Calculated properties

Within SOGGA, a HfZr2Zn3(110) slab (space group P4/mmm) (7.0 Å thick film) (remark: doubtful: it includes the strain energy of another functional's geometry) is found to have a surface energy of 2.01 J/m2.
an Al8SbAs7(311) slab (space group F-43m) was studied in r²SCAN, where its surface energy equals 1.00 J/m2.
Within r²SCAN, an Al2SiTe(210) slab (space group Pna21) is found to have a surface energy of 0.67 J/m2.
a CsCu2Br3(201) slab (space group Cmcm) was studied in r2SCAN+rVV10, where its surface energy equals 0.25 J/m2.
The (111) surface of TaWO4 (space group Cmmm) (ending in 2 O over TaW) was studied in r2SCAN+U, where its surface energy equals 1.56 J/m2.
Within r²SCAN, a Ti3B2(110) slab (space group P4/mbm) (top layer a half layer of Ti, then Ti) is found to have a surface energy of 2.73 J/m2.
Within r²SCAN, the (010) face of barium metaniobate (BaNb2O6) (space group Pbam) is found to have a surface energy of 0.76 J/m2.
an orthorhombic calcium hafnium oxide(010) slab was studied in r2SCAN+rVV10, where its surface energy equals 1.58 J/m2.